Calculated properties

formula & space group & system & functional & remark & result \\
\hline
ZnInGaO4 & R3m & Si on O's site, site 3a at 0 0 0.92, in the growth that favours it most & r²SCAN with HSE06 band edges & further charges may be stable & energy of formation for net charge +4 with the electron chemical potential at the VBM -5.44 eV \\
amorphous Al45Y24Si19Hf12 oxide & - & - & r²SCAN+rVV10 & a learned potential made the glass & harmonic phonon specific heat at 500 K 0.649 J/g·K; harmonic phonon specific heat at 600 K 0.679 J/g·K \\
AgTcCl6 & C2/m & - & r²SCAN+rVV10 & - & theoretical energy band gap 0.00 eV \\
orthorhombic Al$_2$Ir & Cmcm, #63 & - & r2SCAN & - & stiffness coefficient c$_{44}$ 73.1 GPa; stiffness coefficient c$_{55}$ 99.1 GPa; stiffness coefficient c$_{66}$ 107 GPa \\
Ba3Cu2Sc2O5S2 & I4/mmm & - & r2SCAN & - & square root of the c-axis mean-square displacement (MSD) of O at 298 K 0.110 Å; square root of the mean-square displacement (MSD) of O along an axis normal to c at 298 K 0.085 Å; square root of the c-axis mean-square displacement (MSD) of S at 298 K 0.109 Å; square root of the mean-square displacement (MSD) of S along an axis normal to c at 298 K 0.095 Å \\
orthorhombic CdRhBa & Pnma, #62 & - & r2SCAN & - & electron-phonon resistivity at 300 K 45.8 μΩ·cm \\
film of Sn(100) on wurtzite-structured AlN(11$\bar{2}$0) & - & - & r²SCAN+rVV10 & this method failed its lab check & work of separation (WoS) 0.98 J m⁻²; adhesion energy W$_{ad}$ (capped at twice the metal's surface energy) 0.98 J m⁻²; equilibrium contact angle 50 ° \\
orthorhombic InCo$_2$La & Pmma, #51 & - & r2SCAN & - & free-carrier plasma frequency 2.40 eV; √⟨v_F²⟩ 2.45 ×10⁵ m/s; interconnect figure of merit ρλ 23.3 ×10⁻¹⁶ Ω m²; lowest plasma frequency ω$_p$ 1.80 eV; Drude plasma energy (maximum over directions) 2.67 eV; figure of merit ρλ along the optimal transport axis 18.3 ×10⁻¹⁶ Ω m² \\
tetragonal InKFr$_2$H$_2$F$_4$ & I4/mmm, #139 & - & PET-MAD-S 1.6 (machine-learned potential) & - & lowest ω$_{opt}$(Γ) (< 0 if imaginary) 43.58 cm⁻¹ \\
monoclinic ScYSe$_3$ & C2/m, #12 & Y$_{i}$, growth conditions most conducive to defect formation & r²SCAN+rVV10 with HSE06 band edges & further charges may be stable & energy of formation for net charge +3 with the electron chemical potential at the VBM -3.48 eV; energy of formation for net charge +2 with the electron chemical potential at the VBM -2.18 eV \\
monoclinic SbAsSe$_3$ & P2$_1$/m, #11 & - & r²SCAN+rVV10 & - & shear modulus G 11.1 GPa; elastic modulus (E) 28.9 GPa; Poisson's ratio ν 0.30; ρ 5.54 g/cc; bulk modulus B 23.4 GPa; universal anisotropy index (5G_V/G$_R$ + K$_V$/K$_R$ − 6) 3.6 \\
triclinic C$_{14}$H$_{13}$N$_5$O$_2$S & P$\bar{1}$, #2 & - & r²SCAN+rVV10 shifted to the HSE06 gap & - & theoretical absorption threshold measured from the band-gap energy 0.03 eV; direct absorption edge (α = 10 μm⁻¹) 2.37 eV; linear absorption coefficient (direct transitions, 589 nm) 0.00 per μm; ideal solar cell efficiency for a 0.5 μm thick absorber with direct absorption only 11.8 % \\